| crystal | space group | case | functional | remark | result |
|---|---|---|---|---|---|
| potassium gallium hydride | #62 | substitutional Sn impurity at the Ga site (Sn_{Ga}), assuming phase equilibrium with the bulk decomposition products | r²SCAN with HSE06 band edges | further charges may be stable | formation energy (charge +1, Fermi level at VBM) -1.84 eV; formation energy (charge 0, Fermi level at VBM) 2.20 eV; formation energy (charge -1, Fermi level at VBM) 6.15 eV |
| InGaS3 | #36 | In vacancy defect (v_{In}), optimal growth conditions for forming the defect | r²SCAN+rVV10 with HSE06 band edges | further charges may be stable | formation energy (charge +3, Fermi level at VBM) 0.44 eV; formation energy (charge +2, Fermi level at VBM) 0.67 eV; formation energy (charge +1, Fermi level at VBM) 1.02 eV; formation energy (charge 0, Fermi level at VBM) 2.59 eV; formation energy (charge -1, Fermi level at VBM) 3.67 eV; formation energy (charge -2, Fermi level at VBM) 5.25 eV |
| Cd3Te2Se | Cc | Te vacancy, site 4a at 0.38 0.25 0.64, in the growth that favours it most | r²SCAN+rVV10 with HSE06 band edges | further charges may be stable | formation energy (charge +2, Fermi level at VBM) 0.09 eV; formation energy (charge +1, Fermi level at VBM) 1.33 eV; formation energy (charge 0, Fermi level at VBM) 1.70 eV |
| Na2BeB2O5 | #15 | Na vacancy defect (v_{Na}), optimal growth conditions for forming the defect | r²SCAN with HSE06 band edges | further charges may be stable | formation energy (charge 0, Fermi level at VBM) 1.80 eV; formation energy (charge -1, Fermi level at VBM) 3.87 eV |
| Rb2YScTe4 | #10 | substitutional Mg impurity at the Sc site (Mg_{Sc}), optimal growth conditions for forming the defect | r²SCAN+rVV10 with HSE06 band edges | - | formation energy (charge 0, Fermi level at VBM) 1.00 eV; formation energy (charge -1, Fermi level at VBM) 1.04 eV |
| Na3SbO3 | #217 | substitutional Mg impurity at the Na site (Mg_{Na}), optimal growth conditions for forming the defect | r²SCAN with HSE06 band edges | further charges may be stable | formation energy (charge +1, Fermi level at VBM) -0.89 eV |
| InGa7O12 | #2 | substitutional F impurity at the O site (F_{O}), Wyckoff position 2i (0.06, 0.27, 0.04), at the chemical potential limit that most favours the defect | r²SCAN with HSE06 band edges | - | formation energy (charge +1, Fermi level at VBM) -2.76 eV; formation energy (charge 0, Fermi level at VBM) 1.15 eV |
| Sr2CuO2Br | #166 | antisite Cu on the Sr sublattice (Cu_{Sr}), optimal growth conditions for forming the defect | r²SCAN with HSE06 band edges | - | formation energy (charge 0, Fermi level at VBM) 1.36 eV; formation energy (charge -1, Fermi level at VBM) 3.17 eV; formation energy (charge -2, Fermi level at VBM) 8.09 eV; formation energy (charge -3, Fermi level at VBM) 12.23 eV |
| sulvanite-type copper tantalum sulfide | - | substitutional W impurity at the Ta site (W_{Ta}), optimal growth conditions for forming the defect | r²SCAN with HSE06 band edges | - | formation energy (charge +1, Fermi level at VBM) -0.87 eV; formation energy (charge 0, Fermi level at VBM) 0.96 eV; formation energy (charge -1, Fermi level at VBM) 3.61 eV |
| Sr2ScGaO5 | Ima2 | F on O's site, site 8c at 0.01 0.75 0.25, in the growth that favours it most | r²SCAN with HSE06 band edges | - | formation energy (charge +1, Fermi level at VBM) -2.43 eV; formation energy (charge -1, Fermi level at VBM) 5.76 eV |
| MgB7 | Imma | interstitial H, in the growth that favours it most | r²SCAN with HSE06 band edges | - | formation energy (charge +1, Fermi level at VBM) -0.13 eV; formation energy (charge -1, Fermi level at VBM) 3.92 eV |
| MgGa2SiN4 | #121 | Ga vacancy defect (v_{Ga}), optimal growth conditions for forming the defect | r²SCAN with HSE06 band edges | - | formation energy (charge +3, Fermi level at VBM) 5.09 eV; formation energy (charge -2, Fermi level at VBM) 11.13 eV; formation energy (charge -3, Fermi level at VBM) 14.05 eV |
| Pb2ZrTiO6 | P4mm | O vacancy, site 1b at 0.5 0.5 0.41, in the growth that favours it most | r²SCAN with HSE06 band edges | further charges may be stable | formation energy (charge +2, Fermi level at VBM) -2.96 eV; formation energy (charge +1, Fermi level at VBM) 0.04 eV; formation energy (charge 0, Fermi level at VBM) 3.05 eV |
| YTa3O9 | P21/m | Y vacancy, in the growth that favours it most | r²SCAN with HSE06 band edges | By its imaginary polar vibration the perfect crystal would distort at 0 K, and these numbers are for the undistorted form | formation energy (charge +1, Fermi level at VBM) 4.45 eV; formation energy (charge 0, Fermi level at VBM) 5.93 eV; formation energy (charge -1, Fermi level at VBM) 6.91 eV; formation energy (charge -3, Fermi level at VBM) 8.81 eV |
| LSO (LSO) | - | substitutional Cl impurity at the O site (Cl_{O}), at (0.02, 0.1, 0.9), Wyckoff 8f, defect E_form minimized over allowed chemical potentials | r²SCAN with HSE06 band edges | - | formation energy (charge +1, Fermi level at VBM) -2.59 eV; formation energy (charge -1, Fermi level at VBM) 8.87 eV |
| C40 chromium disilicide | - | substitutional Sb impurity at the Si site (Sb_{Si}), optimal growth conditions for forming the defect | r²SCAN with HSE06 band edges | further charges may be stable | formation energy (charge +1, Fermi level at VBM) 2.56 eV |
| Sc6TeO12 | #148 | Sc vacancy defect (v_{Sc}), optimal growth conditions for forming the defect | r²SCAN with HSE06 band edges | further charges may be stable | formation energy (charge -3, Fermi level at VBM) 11.11 eV |
| MgHg2S3 | #44 | Mg vacancy defect (v_{Mg}), optimal growth conditions for forming the defect | r²SCAN+rVV10 with HSE06 band edges | - | formation energy (charge -2, Fermi level at VBM) 3.34 eV |
| Ga3AlN4 | #8 | Ga vacancy defect (v_{Ga}), 2a site (0.25, 0, 0.58), most favorable growth conditions for the defect | r²SCAN with HSE06 band edges | - | formation energy (charge +3, Fermi level at VBM) 5.18 eV; formation energy (charge +2, Fermi level at VBM) 6.09 eV; formation energy (charge 0, Fermi level at VBM) 7.10 eV; formation energy (charge -1, Fermi level at VBM) 8.70 eV; formation energy (charge -2, Fermi level at VBM) 10.77 eV; formation energy (charge -3, Fermi level at VBM) 13.55 eV |
| Cu2InAlS4 | #82 | substitutional Co impurity at the Cu site (Co_{Cu}), 2a site (0, 0, 0), most favorable growth conditions for the defect | r²SCAN with HSE06 band edges | further charges may be stable | formation energy (charge +1, Fermi level at VBM) -0.83 eV; formation energy (charge 0, Fermi level at VBM) 0.43 eV; formation energy (charge -1, Fermi level at VBM) 2.90 eV |
| anti-CdCl2-type cesium oxide | #166 | substitutional Cl impurity at the O site (Cl_{O}), optimal growth conditions for forming the defect | r²SCAN+rVV10 with HSE06 band edges | further charges may be stable | formation energy (charge +1, Fermi level at VBM) -0.96 eV; formation energy (charge 0, Fermi level at VBM) 1.26 eV |
| LiCa2C3H | P4/mbm | C vacancy, site 2d at 0 0.5 0, in the growth that favours it most | r²SCAN with HSE06 band edges | - | formation energy (charge +2, Fermi level at VBM) -0.59 eV; formation energy (charge +1, Fermi level at VBM) 0.37 eV; formation energy (charge 0, Fermi level at VBM) 1.49 eV; formation energy (charge -1, Fermi level at VBM) 3.07 eV; formation energy (charge -2, Fermi level at VBM) 4.86 eV |
| Cd4SeS3 | #31 | H at an interstitial site (H_{i}), optimal growth conditions for forming the defect | r²SCAN+rVV10 with HSE06 band edges | - | formation energy (charge +1, Fermi level at VBM) 0.30 eV; formation energy (charge -1, Fermi level at VBM) 3.91 eV |
| WS2 | P-6m2 | Pr on W's site, site 1a at 0 0 0, in the growth that favours it most | r²SCAN+rVV10 with HSE06 band edges | further charges may be stable | formation energy (charge 0, Fermi level at VBM) 6.09 eV; formation energy (charge -1, Fermi level at VBM) 6.38 eV |
| sulvanite-type Cu3VTe4 | P-43m | Mo on V's site, in the growth that favours it most | r²SCAN+rVV10 with HSE06 band edges | further charges may be stable | formation energy (charge +1, Fermi level at VBM) -0.30 eV; formation energy (charge 0, Fermi level at VBM) 0.48 eV; formation energy (charge -1, Fermi level at VBM) 1.41 eV |
| 3R-AgScO2 | - | native Ag interstitial (Ag_{i}), assuming phase equilibrium with the bulk decomposition products | r²SCAN with HSE06 band edges | - | formation energy (charge 0, Fermi level at VBM) 3.25 eV; formation energy (charge -1, Fermi level at VBM) 6.21 eV; formation energy (charge -2, Fermi level at VBM) 10.18 eV |
| tetragonal zircon bismuth vanadate | #141 | substitutional Sn impurity at the Bi site (Sn_{Bi}), optimal growth conditions for forming the defect | r²SCAN with HSE06 band edges | - | formation energy (charge 0, Fermi level at VBM) 1.85 eV; formation energy (charge -1, Fermi level at VBM) 3.88 eV |
| Ag3Sn2Ge3P6 | I-43m | P vacancy, in the growth that favours it most | r²SCAN with HSE06 band edges | - | formation energy (charge 0, Fermi level at VBM) 1.68 eV; formation energy (charge -1, Fermi level at VBM) 1.71 eV; formation energy (charge -2, Fermi level at VBM) 1.80 eV; formation energy (charge -3, Fermi level at VBM) 2.01 eV |
| barium triselenide | #113 | substitutional Sb impurity at the Se site (Sb_{Se}), 2c site (0, 0.5, 0.17), most favorable growth conditions for this defect | r²SCAN+rVV10 with HSE06 band edges | - | formation energy (charge +1, Fermi level at VBM) 0.70 eV; formation energy (charge 0, Fermi level at VBM) 1.21 eV; formation energy (charge -1, Fermi level at VBM) 2.11 eV |
| Cu2SiSeS2 | Imm2 | Si vacancy, in the growth that favours it most | r²SCAN with HSE06 band edges | further charges may be stable | formation energy (charge +1, Fermi level at VBM) 3.71 eV; formation energy (charge 0, Fermi level at VBM) 3.38 eV; formation energy (charge -3, Fermi level at VBM) 5.47 eV |
| Bi2PdZrO6 | C2 | interstitial O, in the growth that favours it most | r²SCAN with HSE06 band edges | further charges may be stable | formation energy (charge 0, Fermi level at VBM) 2.32 eV; formation energy (charge -1, Fermi level at VBM) 2.64 eV; formation energy (charge -2, Fermi level at VBM) 3.31 eV |
| Ca8AsP3I4 | R-3m | I vacancy, site 9d at 0.5 0 0.5, in the growth that favours it most | r²SCAN+rVV10 with HSE06 band edges | - | formation energy (charge +1, Fermi level at VBM) -0.53 eV; formation energy (charge 0, Fermi level at VBM) 0.79 eV; formation energy (charge -1, Fermi level at VBM) 3.10 eV |